When Rb2KInF6 in I4/m, #87 is calculated with r2SCAN, the E_hull is 0.0 meV/atom, the atomization energy per atom is 4.00 eV atom⁻¹ and the crystallographic density D_x is 3.90 g cm⁻³.